## trigonal CdZnSSe (P3m1), biaxial ε<sub>∥</sub> = -1.2%, (0001) plane
SevenNet-0 (machine-learned potential) results
volume: 24.5 Å³/atom

## tetragonal Na<sub>2</sub>MgGeS<sub>4</sub> (I-4)
the Bethe-Salpeter equation (on r2SCAN's bands) results
binding energy of the lowest singlet exciton by the Bethe-Salpeter equation: 0.957 eV
height of the first bright exciton above the lowest singlet: 342 meV
total oscillator strength of the first bright exciton: 1.54 per nm³
best-polarised oscillator strength of the first bright exciton: 4.6 per nm³
height of the lowest singlet exciton above the lowest triplet: 314.6 meV